Calculated properties

- yttrium sesquisulfide in Pnma, hole transport: HSE06 + spin-orbit coupling S (600 K, doping 1e+18 cm⁻³) 587 uV/K, S (600 K, doping 1e+19 cm⁻³) 390 uV/K, S (600 K, doping 1e+20 cm⁻³) 209 uV/K, S (600 K, doping 1e+21 cm⁻³) 65 uV/K
- AgHfF5 in Immm: r2SCAN energy separation between the two highest valence bands 0.25 eV
- TlHgAsS3(111) slab in Cmce, top layer S (out of TlS), then Hg, S, As (out of AsS), S (out of AsS), As (out of AsS), S, Hg, S (out of AsS), Tl, Tl (out of TlS) and S, from the bulk band edges: r²SCAN+rVV10 CBM depth below vacuum 4.5 eV
- chalcopyrite zinc silicon arsenide(100) slab: r2SCAN surface energy γ 0.9 J m⁻²
- chalcopyrite ZnSnP2 in I-42d: evGW0@r²SCAN calculated max. energy gap near E_F 1.637 eV, calculated HOMO-LUMO gap 1.637 eV; vs observed: band gap = 1.66 eV
- C6H8N4S in C2/c: r²SCAN+rVV10 mean net atomic charge of C from Bader analysis 0.39 e, mean net atomic charge of H from Bader analysis 0.26 e, mean net atomic charge of N from Bader analysis -1.08 e, mean net atomic charge of S from Bader analysis -0.11 e
- GeO in P212121: AMSET without the carriers' screening of phonons (r²SCAN's bands fitted to HSE06's, with spin-orbit coupling) μ_p at 600 K from AMSET 9 cm²/(V s), maximum p-type power factor at 600 K from AMSET 4.8 μW/(cm K²), p-type Seebeck coefficient S (10¹⁹ cm⁻³, 600 K, AMSET) 372 uV/K, figure of merit zT at 600 K and optimal hole doping, using an assumed value of κ_l 0.23, AMSET hole mobility along the second-best axis at 600 K 9 cm²/(V s), polar optical phonon scattering rate of holes in the pure crystal at 600 K 165.7 per ps
- HgGaSbTe in R3m: HSE06 cell volume per atom 32 Å3/atom
- FeRhNbO6 in P42nm: r²SCAN+U Fe 3d orbital occupancy per atom 5.6, Fe 3d-band center vs. VBM (occupied states) -6.47 eV, Rh 4d orbital occupancy per atom 6.9, Rh 4d-band center vs. VBM (occupied states) -3.37 eV, Nb 4d orbital occupancy per atom 2.5, Nb 4d-band center vs. VBM (occupied states) -4.85 eV
- Hg4TeSeS2(001) slab in I-42m, top layer a half-occupied layer of Hg, then 2 S and, on the other side, top layer a half-occupied layer of Hg, then TeSe: r²SCAN+rVV10 γ_avg 0.25 J m⁻², mean tensile surface stress averaged over in-plane directions 0.2 N/m
- La3CuSiS7 in P63: r2SCAN highest electromechanical coupling k² in the thickness-shear mode 3.2 %, maximum effective transverse piezoelectric coefficient e_31,f 0.60 C m⁻², highest figure of merit for piezoelectric energy harvesting 2.6 GPa
- Sc3MgN in C2/m: r2SCAN stiffness matrix element C11 151 GPa, stiffness matrix element C12 30.3 GPa, stiffness matrix element C13 16.3 GPa, stiffness matrix element C22 164 GPa, stiffness matrix element C23 44.8 GPa, stiffness matrix element C33 177 GPa